| crystal | symmetry | method | result |
|---|---|---|---|
| orthorhombic InSr2GeSe5 | Cmc21, #36 | r2SCAN+rVV10 | average Sr Bader charge 1.53 e; average In Bader charge 1.16 e; average Ge Bader charge 0.84 e; average Se Bader charge -1.01 e |
| tetragonal CeCaK2F8 | I-4m2, #119 | r2SCAN | average K Bader charge 0.89 e; average Ca Bader charge 1.72 e; average Ce Bader charge 2.66 e; average F Bader charge -0.77 e |
| monoclinic MoKO3F | P21/m, #11 | r2SCAN | average K Bader charge 0.90 e; average Mo Bader charge 2.83 e; average O Bader charge -0.98 e; average F Bader charge -0.78 e |
| tetragonal Mg2Ca2Sr | P4/mbm, #127 | r2SCAN | average Sr Bader charge 1.02 e; average Ca Bader charge 1.16 e; average Mg Bader charge -1.67 e |
| CsNdHgSe3 | Cmcm | r2SCAN+rVV10 | average Cs Bader charge 0.81 e; average Nd Bader charge 1.89 e; average Hg Bader charge 0.23 e; average Se Bader charge -0.98 e |
| cubic Rh7Mg4Ge6 | Im-3m, #229 | r2SCAN | average Mg Bader charge 1.65 e; average Rh Bader charge -0.84 e; average Ge Bader charge -0.12 e |
| Zr5In | P-62m | r2SCAN | average Zr Bader charge 0.24 e; average In Bader charge -1.19 e |
| tetragonal Pt9MnY2 | P4/mmm, #123 | r2SCAN | average Y Bader charge 1.80 e; average Mn Bader charge 1.13 e; average Pt Bader charge -0.52 e |
| monoclinic CdPbOCl2 | P21/c, #14 | r2SCAN | average Pb Bader charge 1.35 e; average Cd Bader charge 1.24 e; average O Bader charge -1.22 e; average Cl Bader charge -0.68 e |
| monoclinic ordered SrTe0.75S0.25 | P2/c, #13 | r2SCAN+rVV10 | average Sr Bader charge 1.49 e; average Te Bader charge -1.47 e; average S Bader charge -1.56 e |
| monoclinic AlBa2NaP3 | C2/m, #12 | r2SCAN+rVV10 | average Na Bader charge 0.82 e; average Ba Bader charge 1.32 e; average Al Bader charge 2.06 e; average P Bader charge -1.84 e |
| orthorhombic RhNi2Mo | Pmm2, #25 | r2SCAN | average Mo Bader charge 0.89 e; average Ni Bader charge -0.18 e; average Rh Bader charge -0.53 e |